DFT results

barium magnesium diphosphate (P2_1/c), 300 K
functional: r2SCAN
frequency below which heat is carried in 100 nm grains (50%): 52 cm-1

molybdenum(IV) oxide (Fm-3m), 300 K
functional: r2SCAN+U
frequency below which heat is carried in 100 nm grains (50%): 190 cm-1
frequency below which heat is carried in 100 nm grains (90%): 477 cm-1